crystal, space group, system, functional, remark, result
scheelite-type LaAsO4, -, O vacancy (V_O), r2SCAN with HSE06 band edges, further charges may be stable, zero phonon line (electron capture at charge +2) 3.32 eV; classical barrier to nonradiative capture (electron capture at charge +2) 0.05 eV
Er2Sn2O7, Fd-3m, -, r²SCAN, -, mean longitudinal polar phonon 58 meV
"Cu-Ca-B glass (32 at.% Ca and 12 at.% B, balance Cu)", -, -, r²SCAN, a learned potential made the glass, density 4.507 g/cm³; formation energy 0.003 eV/atom
Co6GaAl5, Cmmm, -, r²SCAN, -, highest phonon frequency 423 cm-1; mean phonon frequency 268 cm-1; Debye temperature of the mean phonon frequency 514 K; widest phonon gap 19 cm-1; zero point energy 49.9 meV/atom; isochoric specific heat at 298 K 0.463 J/(g K)
VMnAs, Pnma, -, r²SCAN, -, energy of formation -0.43 eV/atom
La2ZnAl, P4/mmm, -, r²SCAN, -, colour CIELAB (L*) 82; colour CIELAB (a*) -1; colour CIELAB (b*) -5; colour CIELAB (C*) 5
C4H3AgN2O, P21/c, -, HSE, -, calculated band gap 3.79 eV
NiGeF6, R-3, -, r2SCAN+U, -, net moment 0.00 μB/atom